Simulation summary

Ba2Sr3Ca7 (P2/m) / r²SCAN / distance to the convex hull 88 meV atom⁻¹ / cohesive energy per atom 1.92 eV atom⁻¹ / Fermi-level density of states 0.89 per eV per atom / unrenormalized Sommerfeld coefficient γ_0 25.1 mJ/(mol K²) / calculated density 2.21 g/cm³
Ir8YSr3 (R3m) / r²SCAN / distance to the convex hull 41 meV atom⁻¹ / cohesive energy per atom 6.00 eV atom⁻¹ / Fermi-level density of states 0.72 per eV per atom / unrenormalized Sommerfeld coefficient γ_0 20.3 mJ/(mol K²) / calculated density 13.97 g/cm³ / energy of formation including the spin-orbit interaction -0.465 eV atom⁻¹
Zn5Pd6Si (Immm) / r²SCAN / distance to the convex hull 14 meV atom⁻¹ / cohesive energy per atom 3.62 eV atom⁻¹ / Fermi-level density of states 0.35 per eV per atom / unrenormalized Sommerfeld coefficient γ_0 10.0 mJ/(mol K²) / calculated density 9.90 g/cm³
La3Mg7In4 (C2/m) / r²SCAN / distance to the convex hull 10 meV atom⁻¹ / cohesive energy per atom 2.78 eV atom⁻¹ / Fermi-level density of states 0.36 per eV per atom / unrenormalized Sommerfeld coefficient γ_0 11.9 mJ/(mol K²) / calculated density 4.70 g/cm³
SnInNb6 (Pm-3) / r²SCAN / distance to the convex hull 20 meV atom⁻¹ / cohesive energy per atom 5.67 eV atom⁻¹ / Fermi-level density of states 1.49 per eV per atom / unrenormalized Sommerfeld coefficient γ_0 28.00 mJ/(mol K²) / calculated density 8.79 g/cm³ / energy of formation including the spin-orbit interaction -0.138 eV atom⁻¹
PdEu2Si3 (P6/mmm) / r²SCAN / distance to the convex hull 0.0 meV atom⁻¹ / cohesive energy per atom 4.55 eV atom⁻¹ / Fermi-level density of states 0.75 per eV per atom / unrenormalized Sommerfeld coefficient γ_0 10.68 mJ/(mol K²) / calculated density 6.40 g/cm³
TiNb2Bi (Cmcm) / r²SCAN / distance to the convex hull 19 meV atom⁻¹ / cohesive energy per atom 5.08 eV atom⁻¹ / Fermi-level density of states 0.77 per eV per atom / unrenormalized Sommerfeld coefficient γ_0 7.28 mJ/(mol K²) / calculated density 9.16 g/cm³ / energy of formation including the spin-orbit interaction -0.095 eV atom⁻¹
ZnNi12B5 (Immm) / r²SCAN / distance to the convex hull 41 meV atom⁻¹ / cohesive energy per atom 5.14 eV atom⁻¹ / Fermi-level density of states 0.43 per eV per atom / unrenormalized Sommerfeld coefficient γ_0 18.4 mJ/(mol K²) / calculated density 8.33 g/cm³